DFT results

When a Hf-for-La substitution (HfLa) in lanthanum zirconium oxide La2Zr2O7 (C2/m) is calculated with r²SCAN with HSE06 band edges, the (0/+) CTL above the VBM is 5.09 eV and the (0/+) CTL below the CBM is 0.55 eV. We ran PBEsol on infinite-layer SrNiO2 and found that its crystal density is 5.881 g/cc, its average distance from each atom to its closest neighbor is 2.069 Å, its lattice parameter along the a axis is 3.798 Å, its lattice parameter c is 3.489 Å and its average distance from the Ni site to its 4 nearest neighbors is 1.899 Å. When the rubidium sodium silicide RbNa2Si17 (Fd-3m) is calculated with r2SCAN (remark: metallic, and in good metals electrons carry most of the heat), the bulk/shear modulus ratio is 1.46, the compressional wave velocity is 7.88 km s⁻¹, the transverse elastic wave velocity v_t is 4.71 km s⁻¹, the average acoustic velocity is 5.22 km s⁻¹, the Debye temperature θ_D is 572 K and the κ_min is 1.3 W m⁻¹ K⁻¹. As measured, it has a Debye temperature of 400 K (type-II clathrate, single crystal, single-crystal X-ray diffraction). We ran r2SCAN on intermetallic Ti3Ir2Pt (P4/mmm) and found that its Bader partial charge averaged over Ti sites is 1.49 e, its Bader partial charge averaged over Ir sites is -1.55 e and its Bader partial charge averaged over Pt sites is -1.37 e. We ran r²SCAN+rVV10 on Sn2H3CPO3Cl2 (P-1) and found that its vibrational contribution to the free energy at 50 K is 123 meV per atom, its vibrational contribution to the free energy at 100 K is 120 meV per atom, its vibrational contribution to the free energy at 200 K is 107 meV per atom, its vibrational contribution to the free energy at 298 K is 86 meV per atom, its vibrational contribution to the free energy at 600 K is -6 meV per atom and its vibrational contribution to the free energy at 1000 K is -177 meV per atom. We ran SevenNet-0 (machine-learned potential) on Sc3SeS (P2/m) and found that its lowest optical phonon frequency at Γ (imaginary shown as negative) is 66.76 cm^-1. We ran r2SCAN on intermetallic Mg2VAu8 (C2/m) and found that its bulk resistivity times mean free path along the axis where the product is largest is 33.1 ×10⁻¹⁶ Ω m². We ran r²SCAN+rVV10 on the cesium cerium beryllium sulfide CsCeBeS4 (P21/m) and found that its shortest Be–S bond length is 2.04 Å, its shortest Ce–S bond length is 2.64 Å and its shortest Cs–S bond length is 3.32 Å. When RbNaFe2I8 (P-3) is calculated with HSE06, the magnitude of the largest Fe magnetic moment within atomic spheres is 3.88 Bohr magnetons and the magnitude of the largest I magnetic moment within atomic spheres is 0.13 Bohr magnetons. When a neutral Co vacancy (VCo) (8-fold site) in intermetallic TaCo6Al5 (Cmmm) (36-atom supercell, elemental reference states) is calculated with PET-OMat-S (machine-learned potential), the defect formation enthalpy ΔH_f is 1.20 eV. When intermetallic V4Mn5Zn (P4/mmm) is calculated with r2SCAN, the Bader partial charge averaged over V sites is 0.56 e, the Bader partial charge averaged over Mn sites is -0.36 e and the Bader partial charge averaged over Zn sites is -0.41 e. When Fe3Cr2P6TeO24 (R3) is calculated with r²SCAN+U, the unsigned on-site spin magnetic moment (Cr, w/ SOC) is 2.48 Bohr magnetons.